- RbZnCdBO3Cl2 (space group R3), under 0.5 GPa: PBEsol average volume per atom 22.6 Å^3/atom